First-principles data

## SrInF5 (P-1, no. 2)
DFT-PBEsol results
effective mass of electrons: 0.60 m₀